Computed values

Calculations on a V_Ge center in CdCu₂GeTe₃S (#8) with r2SCAN+rVV10 with HSE06 band edges yield a transition level above valence band (-2/-3) of 0.62 eV and a transition level below conduction band (-2/-3) of 0.14 eV.
With r2SCAN+U, we obtain for CrErTeO₆ (#163) a bulk modulus of 169 GPa.
Calculations on CoLa₂Ba (#160) with GGA-PBEsol yield a bulk modulus of 22 GPa.
With r2SCAN meta-GGA, we obtain for B2 IrSc (#221) a highest mode slope of 2.5 cm-1/GPa, a highest mode Gruneisen parameter of 2.16, a least Gruneisen parameter of modes from 50 cm-1 of 2.16 and a bulk modulus of 180 GPa.
Calculations on the (110) surface of Zn₂Si₂As₃P (#5) (a half-occupied layer of Zn termination above As) with r2SCAN meta-GGA yield a mean surface energy of 1.04 J/m² and a mean tensile surface stress averaged over directions of 0.7 N/m.
With r2SCAN+rVV10 with dielectric-dependent hybrid r2SCAN band edges, we obtain for a film of BeTe (110) on CuGaSe₂ (110) (remark: this method missed its lab check) a conduction offset (film less substrate) of 1.40 eV.
With r2SCAN meta-GGA, we obtain for the (001) surface of Na₂KP₃O₉ (#2) (O termination above 2 O) a tensile surface stress averaged over directions of 0.3 N/m.
Calculations on PbYF7 (P21) with r2SCAN meta-GGA yield an electrons per atom (filled shells, F 2p) of 5.5 and a band centre from the valence band top (filled shells, F 2p) of -1.48 eV.
With r2SCAN + spin-orbit coupling, we obtain for ZrAg₂BaS₄ (#23) a valence spin splitting of 0.00 meV, a valence spin splitting coefficient α of 0.10 eV Å and a conduction spin splitting of 4 meV.
Calculations on CoGa2 (Cmcm) with r2SCAN meta-GGA yield a mean Bader basin volume (Co) of 13.0 Å³ and a mean Bader basin volume (Ga) of 13.8 Å³.
Calculations on Na₆O₈Se (#11) (NM calculation) with r2SCAN meta-GGA yield a density of 2.69 g/cm³ and a cohesive energy of 3.39 eV/atom.
Calculations on Ni₃Co₃P₂S (#189) with r2SCAN meta-GGA yield a bulk modulus of 188 GPa.
With GGA-PBEsol, we obtain for CuSbAs₂ (#122) (remark: without LO-TO splitting) a highest zone-center phonon frequency of 243 cm⁻¹.
Calculations on AuSr₂Ba₄ (#12) with r2SCAN meta-GGA yield a shear modulus of 5.5 GPa, a Young's modulus of 14.0 GPa, a Poisson ratio of 0.28, a density of 3.86 g/cm³, a hydrostatic bulk modulus of 10.2 GPa and a universal anisotropy index of 4.5.
Calculations on Au₃Ni₂Ti₃ (#189) with r2SCAN meta-GGA yield a resistivity times mean free path along worst axis of 33.0 ×10⁻¹⁶ Ω m².
With r2SCAN meta-GGA, we obtain for Al₂Ga₂Zn (#72) a mean Bader basin volume (Zn) of 17.2 Å³, a mean Bader basin volume (Ga) of 22.0 Å³ and a mean Bader basin volume (Al) of 13.7 Å³.